According to DFT-r2SCAN, BaAl2Sb2O7 in R32, #155 has an ε_s of 8.2.
At the DFT-r2SCAN level, chalcopyrite lithium indium telluride shows an ε_s of 9.1. Experimentally, it has a static permittivity of 7.9 (tetragonal).